DFT results

Q: What does r²SCAN give for Ni6AlB2 (space group Immm)?
A: The bulk modulus is 225 GPa.

Task: estimate the r2SCAN+rVV10 result for C14H20CuN4O12Zn (space group P-1).
Answer: bulk modulus 24 GPa

Task: estimate the r²SCAN result for AgMgGaSe3 (space group C2221).
Answer: bulk modulus 54 GPa

Q: What does r²SCAN give for Sr2OsH6 (space group Fm-3m)?
A: The bulk modulus is 54 GPa.

Q: What does r2SCAN+rVV10 give for Cs2B12Br12 (space group R-3)?
A: The bulk modulus is 10 GPa.

Q: What does r2SCAN+rVV10 give for C10H16MnO9S (space group P21)?
A: The bulk modulus is 21 GPa.

Q: What does BEEF-vdW give for ordered Ta0.5Nb0.5Mn (space group P4/mmm)?
A: The bulk modulus is 230 GPa.

Task: estimate the r²SCAN result for VCo2Pt (space group P4/mmm).
Answer: bulk modulus 195 GPa

Q: What does r2SCAN+rVV10 give for C10H18O4Sn2 (space group P-1)?
A: The bulk modulus is 13 GPa.

Task: estimate the r²SCAN result for MgMoN2 (space group P63/mmc).
Answer: bulk modulus 266 GPa

Q: What does r²SCAN give for LaMoO5 (space group P-1)?
A: The bulk modulus is 80 GPa.

Q: What does GGA-PBEsol give for Ni2AuSn2 (space group P3m1)?
A: The bulk modulus is 134 GPa.

Task: estimate the r²SCAN result for MnNi4Sb (space group C2/m).
Answer: bulk modulus 167 GPa

Task: estimate the r²SCAN result for V6FeSi (space group Pm-3).
Answer: bulk modulus 192 GPa

Task: estimate the optPBE-vdW result for K2SeS (space group P63mc).
Answer: bulk modulus 17 GPa

Q: What does r²SCAN give for CoNi8 (space group I4/mmm)?
A: The bulk modulus is 223 GPa.

Q: What does r²SCAN give for La2Zn2Ga (space group C2/m)?
A: The bulk modulus is 52 GPa.

Task: estimate the r²SCAN result for lanthanum copper oxysulfide (LaCuOS) (space group P4/nmm).
Answer: bulk modulus 90 GPa